First-principles data

- φ-Al10Mn3: DFT (r2SCAN) Mn 3d contribution to N(EF) in states per eV per Mn atom 0.63, Al 3p contribution to N(EF) in states per eV per Al atom 0.18
- AlCo2Sc [Pmma]: DFT (r2SCAN) unscreened free-carrier plasma energy ħω_p 3.35 eV, lowest bare plasma energy over all polarisations 2.60 eV, energy of the lowest-lying plasmon 14.55 eV, plasmonic figure of merit −ε′/ε″ at 633 nm 0.01, αs (opaque sample) 40 %, VLT (10 nm film) 21 %
- Pt2NaSe3 [P63mc]: DFT (r2SCAN) mean Bader charge on sodium atoms 0.86 e, mean Bader charge on platinum atoms -0.05 e, mean Bader charge on selenium atoms -0.26 e
- Ag3Ca4Ge [R-3m], +1.6% [11-20] uniaxial strain: SevenNet-l3i5 (machine-learned potential) mean atomic volume 26 Å³/atom